Calculated properties

r2SCAN + spin-orbit coupling predicts that Na4FeCl6F [F-43m] has a magneto-crystalline anisotropy energy density K_MCA of -0.0073 MJ/m³ and a magneto-crystalline anisotropy energy E_MCA of -0.015 meV per magnetic atom.